Computed values

crystal	space group	case	method	remark	result
tetragonal YCu$_{2}$AlGa	I4mm	at 20 GPa	PBEsol	-	relative volume variation -13.54 %
tetragonal BaEu$_{4}$Na	P4/mmm	-	PET-OMat-S (machine-learned potential)	-	lowest optical phonon frequency at Γ (imaginary shown as negative) 26.35 1/cm
tetragonal MgZrCoRh	P4mm	-	r2SCAN	-	imaginary part of the dielectric constant due to interband transitions at 3 eV 13; imaginary part of the dielectric constant due to interband transitions at 5 eV 11
monoclinic LaInGeS$_{4}$	P2$_{1}$	Ge monovacancy	HSE06	-	(-/2-) thermodynamic transition level below the conduction band edge 1.62 eV
tetragonal Sc$_{2}$Ni$_{8}$ZnAu	P$\bar{4}$m2	2 + 2 superlattice	PBEsol	-	volume 12.5 Å3/atom
orthorhombic BaAu	Pnma	(001) facet, outermost layer BaAu, subsurface BaAu	r2SCAN	-	Δz of surface Ba (positive away from the slab center) 0.00 Å; Δz of surface Au (positive away from the slab center) -0.28 Å
orthorhombic Bi$_{2}$MgO$_{5}$	Pbca	-	r2SCAN	-	E$_{f}$ -1.54 eV/atom
orthorhombic Ag$_{3}$Cl$_{3}$F	Cmcm	-	r²SCAN+rVV10	-	spin polarization of the current -19 %
NiTa glass	-	-	r2SCAN	a learned potential made the glass; some cells are partly ordered	ρ 13.9 g cm⁻³
monoclinic ordered InP$_{0.625}$Sb$_{0.375}$	Pm	-	PBEsol	-	VRH shear modulus G 25.32 GPa; Young's modulus E in the Hill approximation 65.87 GPa; Hill-averaged Poisson ratio 0.301; Vickers hardness predicted by an empirical model 3.823 GPa; longitudinal sound velocity v$_{l}$ (polycrystalline) 4.121 km/s; transverse acoustic velocity v$_{T}$ in polycrystalline form 2.199 km/s
triclinic TlTeS	P1	-	rev-vdW-DF2	-	bulk modulus K 19 GPa
InPuCl4	C2/c	-	r²SCAN+rVV10	-	calculated E$_{gap}$ 0.94 eV